{"formula": "La3Au2Si4 (lanthanum gold silicide)", "sg": "C2/m, No. 12", "xc": "r²SCAN+SOC", "cell volume [Å³]": 410.3, "number of formula units Z": 2, "volume per atom [Å³]": 22.79}
{"formula": "CoNi3Al4", "sg": "P4/mmm", "xc": "DFT (r2SCAN)", "unit cell volume [Å³]": 93.67, "number of atoms in the cell": 8}
{"formula": "intermetallic Mg2Pd3Sn", "sg": "P-3m1, No. 164", "xc": "PET-OMat-S (machine-learned potential)", "unit-cell volume (Z = 1) [Å³]": 101.3}
{"formula": "Li5AgBi2", "sg": "I-42d", "xc": "DFT (PBE)", "unit cell volume [Å³]": 620.8, "number of atoms in the cell": 32, "volume per atom [Å³]": 19.40}
{"formula": "LaRuCoAs2 (lanthanum ruthenium cobalt arsenide)", "sg": "I-4m2, No. 119", "xc": "HSE12+SOC", "volume of the conventional unit cell (10 atoms) [Å³]": 179.1, "volume per atom [Å³]": 17.91}
{"formula": "Al2In2AsSb3", "sg": "Amm2, No. 38", "xc": "PET-OMAD-S (machine-learned potential)", "cell volume [Å³]": 480.7, "number of formula units Z": 2, "volume per atom [Å³]": 30.04}
{"formula": "intermetallic Au2Na", "sg": "Fd-3m, No. 227", "xc": "revPBE", "conventional cell volume [Å³]": 520.1, "number of formula units Z": 8}
{"formula": "intermetallic W3Re", "sg": "P42/mmc, No. 131", "xc": "DFT (r2SCAN)", "volume of the unit cell [Å³]": 126.5, "number of formula units Z": 2}
{"formula": "fluorite-type nickel disilicide", "xc": "DFT (PBE)", "conventional cell volume (12 atoms) [Å³]": 162.1}
{"formula": "CrNi6As (chromium nickel arsenide)", "sg": "P4/mmm, No. 123", "xc": "DFT (PBEsol)", "volume of the conventional unit cell (8 atoms) [Å³]": 87.04}
{"formula": "1T-SnSe2", "sg": "P-3m1", "xc": "vdW-DF-cx", "unit cell volume (Z = 1) [Å³]": 77.33, "volume per atom [Å³]": 25.78}
{"formula": "pyrolusite (manganese dioxide)", "xc": "SevenNet-0 (machine-learned potential)", "remark": "not the ground state", "unit cell volume (6 atoms) [Å³]": 58.46, "volume per atom [Å³]": 9.743}
{"formula": "intermetallic ZnTiGa2", "sg": "P4/mmm, No. 123", "xc": "DFT (LDA)", "unit cell volume [Å³]": 56.39, "number of atoms in the cell": 4}
{"formula": "K2Fe2O(BO3)2", "sg": "P321", "xc": "r²SCAN+U+rVV10", "cell volume V (Z = 3) [Å³]": 560.0}
{"formula": "intermetallic GdHg", "sg": "Pm-3m, No. 221", "xc": "DFT (PBEsol)", "unit cell volume (2 atoms) [Å³]": 50.30}
{"formula": "lithium fluorosilicate", "sg": "P321, No. 150", "xc": "DFT (r2SCAN)", "conventional cell volume (27 atoms) [Å³]": 260.0, "volume per atom [Å³]": 9.630}